First-principles data

Task: estimate the DFT (r2SCAN) result for Na2ZnSe2 (Ibam, #72).
Answer: effective electron mass in the c direction 0.21 m₀, conduction-band effective mass along a 0.22 m₀ and electron m* (∥ b) 0.23 m₀

Task: estimate the DFT (r2SCAN) result for AlB8 (P-1, #2).
Answer: mean atomic volume 8.0 Å^3/atom

Q: What does r²SCAN+rVV10 give for Na3Sc2UTe6 (C2/m, #12)?
A: The conduction-band effective mass is 0.63 m₀.

Q: What does DFT-PBEsol give for MgTiIrGa (F-43m, #216) (uniaxial [111] strain of +2%)?
A: The theoretical band gap Eg is 0.93 eV.

Task: estimate the DFT (r2SCAN) result for VMn2Ru3 (P4/mmm).
Answer: unscreened Drude plasma energy 3.55 eV, unscreened plasma energy (minimum over polarisation directions) 2.36 eV, position of the lowest plasmon resonance 10.02 eV, total solar absorptance of an opaque surface 36 %, daylight transmission at 10 nm thickness 9 % and hyperbolic spectral bandwidth Δ(ħω) 0.00 eV

Q: What does r²SCAN with HSE06 band edges give for an oxygen self-interstitial in cubic barium stannate (Pm-3m, #221)?
A: The luminescence band width at 300 K for capture of an electron by the defect with charge +1 is 0.68 eV.

Task: estimate the DFT (r2SCAN) result for TaNb14Mo (P4/mmm, #123).
Answer: n(Ta 5d) per atom summed over filled states 3.9, Ta 5d-band center vs. EF (occupied states) -1.66 eV, n(Nb 4d) per atom summed over filled states 4.2, Nb 4d-band center vs. EF (occupied states) -1.68 eV, n(Mo 4d) per atom summed over filled states 5.3 and Mo 4d-band center vs. EF (occupied states) -1.86 eV

Q: What does DFT (r2SCAN) give for Ca2Au6Si3 (P-62m, #189)?
A: The reflectance dip wavelength is 400 nm and the reflectance at the dip is 35 %.

Task: estimate the DFT (r2SCAN) result for LBO (lithium triborate) (600 K).
Answer: median mean free path of heat carriers 9.9 nm, median heat-carrier speed 3.6 km s⁻¹ and median relaxation time of heat-carrying phonons 2.4 ps

Task: estimate the DFT (r2SCAN) result for La2AuZn2 (C2/m).
Answer: dNN(Zn–Zn) 2.51 Å, shortest Au–Zn distance 2.69 Å, shortest La–Zn distance 3.08 Å and shortest La–Au distance 3.11 Å

Task: estimate the DFT (r2SCAN) result for Sr2CaO3 (P-3m1, #164).
Answer: explicit (electron-phonon) part of the temperature derivative of the energy gap at 300 K -0.36 meV/K, explicit (electron-phonon) part of the zero-point shift of Eg -366 meV and phonon-induced band gap shift at 300 K (fixed lattice, including zero-point motion) -406 meV

Task: estimate the r²SCAN+rVV10 result for AgIn5Te8 (P-42m).
Answer: bulk-to-shear modulus ratio 2.05, longitudinal elastic wave velocity (vl) 2.90 km s⁻¹, vt 1.58 km s⁻¹, mean sound speed 1.76 km s⁻¹, θD 160 K and κph,min 0.32 W/mK